Be₃P₂ (space group P-42₁m, No. 113) | r2SCAN+rVV10 | B0 100 GPa
Ca₃PtIn₃Sn₂ (space group P-62m, No. 189) | r2SCAN | B0 58 GPa
Zn₂Al₃CrO₈ (space group R-3m, No. 166) | r2SCAN+U | B0 208 GPa
MnFe₂Ge₂ (space group Pmma, No. 51) | r2SCAN | B0 111 GPa
La4AsTe2S (space group P2/m) | r2SCAN+rVV10 | B0 68 GPa
Zr₄PdZn (space group P4/mmm, No. 123) | r2SCAN | B0 115 GPa
Os₄GeSi₃ (space group R3, No. 146) | r2SCAN | B0 216 GPa
K₃NaC₂₄ (space group Pmm2, No. 25) | r2SCAN | B0 113 GPa
TaMn₂Al₅ (space group I4/mmm, No. 139) | r2SCAN | B0 111 GPa
La₂InN (space group P6₃/mmc, No. 194) | PBEsol | B0 60 GPa
NbPd2 (space group I4/mmm) | r2SCAN | B0 209 GPa
La₈SiBi₃Te₄ (space group R-3m, No. 166) | r2SCAN+rVV10 | B0 57 GPa